Calculated properties

LaGeTe (space group Pnma) by DFT-PBE => magnetic moment 0.00 μB/formula unit
niobium tungsten sulfide Nb3W2S10 (space group P-3m1) by DFT-r2SCAN => total magnetic moment per formula unit 0.00 μB
Li2GeMn3O8 (space group Cmc2_1) by DFT-r2SCAN => total magnetic moment 0.00 μB/formula unit
BaAg2VSe2S2 (space group C2) by AM05 (remark: another spin order may be lower) => total spin moment 1.01 μB per formula unit
TmCoNi3B4 (space group Pmn21) by DFT-PBE (remark: 4f moments left out) => total spin moment 0.00 μB per formula unit
CaPb(AsO4)2 (space group I-4m2) by DFT-r2SCAN => magnetic moment 0.00 μB/formula unit
NbMn2Fe intermetallic (space group P4/mmm) by DFT-HSE06 (remark: another spin order may be lower) => magnetic moment per formula unit 7.69 μB
Ce3GeO8 (space group I-42m) by DFT-r2SCAN => net magnetic moment 0.00 μB per formula unit